First-principles data

CdScO2 in R-3m was studied in DFT (r2SCAN), where its net moment equals 0.00 μB/formula unit.